When YNi2Te3 (space group P21/m) is calculated with DFT-r2SCAN, the states at Fermi level with spin-orbit coupling is 0.76 per eV per atom.